AgAlHg2S4 [I-42m], CB electrons | r2SCAN with spin–orbit coupling (remark: The undoped crystal's own electrons and holes change the coefficient by 10 μV/K or more up to 10¹⁸ per cm³ at 900 K, and the second set's often at heavier doping and lower temperature too. Those values hang on the gap, and on giving electrons and holes the same relaxation time. r2SCAN usually makes a gap too narrow. HSE06 gives these bands a gap of 1.55 eV) | Seebeck coefficient at 900 K (doping 1e+18 per cm³) -366 μV/K | Seebeck coefficient at 900 K (doping 1e+19 per cm³) -212 μV/K | Seebeck coefficient at 900 K (doping 1e+20 per cm³) -79 μV/K
Ag5(PO4)F2 [Amm2], holes | r2SCAN with spin–orbit coupling (remark: The undoped crystal's own electrons and holes change the coefficient by 10 μV/K or more up to 10¹⁸ per cm³ at 300 K, up to 10¹⁹ at 600 K and up to 10²⁰ at 900 K, and the second set's often at heavier doping and lower temperature too. Those values, of which some even have their sign reversed, hang on the gap, and on giving electrons and holes the same relaxation time. r2SCAN usually makes a gap too narrow. HSE06 gives these bands a gap of 1.47 eV) | Seebeck coefficient at 900 K (doping 1e+18 per cm³) -131 μV/K | Seebeck coefficient at 900 K (doping 1e+19 per cm³) -83 μV/K | Seebeck coefficient at 900 K (doping 1e+20 per cm³) 258 μV/K | Seebeck coefficient at 900 K (doping 1e+21 per cm³) 168 μV/K
N6OP4 [Pnnm], hole carriers | r2SCAN with spin–orbit coupling | Seebeck coefficient at 900 K (doping 1e+18 per cm³) 855 μV/K | Seebeck coefficient at 900 K (doping 1e+19 per cm³) 657 μV/K | Seebeck coefficient at 900 K (doping 1e+20 per cm³) 458 μV/K | Seebeck coefficient at 900 K (doping 1e+21 per cm³) 260 μV/K
O5PbTi2 [Pmmn], CB electrons | r2SCAN with spin–orbit coupling | Seebeck coefficient at 900 K (doping 1e+18 per cm³) -732 μV/K | Seebeck coefficient at 900 K (doping 1e+19 per cm³) -533 μV/K | Seebeck coefficient at 900 K (doping 1e+20 per cm³) -335 μV/K | Seebeck coefficient at 900 K (doping 1e+21 per cm³) -138 μV/K
BTe [R-3m], hole carriers | HSE06 with spin–orbit coupling | Seebeck coefficient at 900 K (doping 1e+18 per cm³) 606 μV/K | Seebeck coefficient at 900 K (doping 1e+19 per cm³) 408 μV/K | Seebeck coefficient at 900 K (doping 1e+20 per cm³) 214 μV/K | Seebeck coefficient at 900 K (doping 1e+21 per cm³) 62 μV/K
Bi2Ni4Sb2Zr3 [I-42m], hole carriers | r2SCAN with spin–orbit coupling (remark: The undoped crystal's own electrons and holes change the coefficient by 10 μV/K or more up to 10¹⁸ per cm³ at 600 K and up to 10¹⁹ at 900 K, and the second set's often at heavier doping and lower temperature too. Those values, of which some even have their sign reversed, hang on the gap, and on giving electrons and holes the same relaxation time. HSE06 gives these bands a gap of 0.59 eV) | Seebeck coefficient at 900 K (doping 1e+18 per cm³) -52 μV/K | Seebeck coefficient at 900 K (doping 1e+19 per cm³) 182 μV/K | Seebeck coefficient at 900 K (doping 1e+20 per cm³) 272 μV/K | Seebeck coefficient at 900 K (doping 1e+21 per cm³) 118 μV/K
As3O9Sc [Cc], hole carriers | HSE06 with spin–orbit coupling (remark: The holes are so heavy that they may hop rather than move in bands, which the calculation assumes) | Seebeck coefficient at 900 K (doping 1e+18 per cm³) 794 μV/K | Seebeck coefficient at 900 K (doping 1e+19 per cm³) 596 μV/K | Seebeck coefficient at 900 K (doping 1e+20 per cm³) 397 μV/K | Seebeck coefficient at 900 K (doping 1e+21 per cm³) 197 μV/K
Ba3O7Sn2 [Cmmm], hole carriers | HSE06 with spin–orbit coupling | Seebeck coefficient at 900 K (doping 1e+18 per cm³) 852 μV/K | Seebeck coefficient at 900 K (doping 1e+19 per cm³) 654 μV/K | Seebeck coefficient at 900 K (doping 1e+20 per cm³) 456 μV/K | Seebeck coefficient at 900 K (doping 1e+21 per cm³) 266 μV/K
Cu2HgSe2SnTe2 [C2], hole carriers | r2SCAN with spin–orbit coupling (remark: The undoped crystal's own electrons and holes change the coefficient by 10 μV/K or more up to 10¹⁹ per cm³ at 300 K, up to 10²⁰ at 600 K and up to 10²⁰ at 900 K, and the second set's often at heavier doping and lower temperature too. Those values, of which some even have their sign reversed, hang on the overlap, and on giving electrons and holes the same relaxation time. r2SCAN can close a real gap. HSE06 gives these bands a gap of 0.27 eV) | Seebeck coefficient at 900 K (doping 1e+18 per cm³) -60 μV/K | Seebeck coefficient at 900 K (doping 1e+19 per cm³) -50 μV/K | Seebeck coefficient at 900 K (doping 1e+20 per cm³) 60 μV/K | Seebeck coefficient at 900 K (doping 1e+21 per cm³) 123 μV/K
HfIr3B4 [P63/m], holes | r2SCAN with spin–orbit coupling (remark: The undoped crystal's own electrons and holes change the coefficient by 10 μV/K or more up to 10²¹ per cm³ at 300 K, up to 10²¹ at 600 K and up to 10²¹ at 900 K, and the second set's often at heavier doping and lower temperature too. Those values, of which some even have their sign reversed, hang on the overlap, and on giving electrons and holes the same relaxation time. r2SCAN can close a real gap. HSE06 gives these bands no gap) | Seebeck coefficient at 900 K (doping 1e+18 per cm³) 0 μV/K | Seebeck coefficient at 900 K (doping 1e+19 per cm³) 0 μV/K | Seebeck coefficient at 900 K (doping 1e+20 per cm³) -1 μV/K | Seebeck coefficient at 900 K (doping 1e+21 per cm³) -9 μV/K
Ag2BeGeO4 [I-4], holes | r2SCAN with spin–orbit coupling (remark: The undoped crystal's own electrons and holes change the coefficient by 10 μV/K or more up to 10¹⁹ per cm³ at 900 K, and the second set's often at heavier doping and lower temperature too. Those values, of which some even have their sign reversed, hang on the gap, and on giving electrons and holes the same relaxation time. r2SCAN usually makes a gap too narrow. HSE06 gives these bands a gap of 2.16 eV) | Seebeck coefficient at 900 K (doping 1e+18 per cm³) -308 μV/K | Seebeck coefficient at 900 K (doping 1e+19 per cm³) 592 μV/K | Seebeck coefficient at 900 K (doping 1e+20 per cm³) 478 μV/K | Seebeck coefficient at 900 K (doping 1e+21 per cm³) 280 μV/K